Calculated properties

Compound; Space group; Functional; Fröhlich αe; Binding energy of the large electron polaron [meV]; Effective mass of the large electron polaron [m0]; Dimensionless Fröhlich parameter α (holes); Large hole polaron binding energy [meV]; Large-polaron mass m_pol (holes) [m0]
KSH; P2_1/m, #11; r2SCAN+rVV10; 2.78; 72.2; 0.751; 5.19; 140.9; 9.018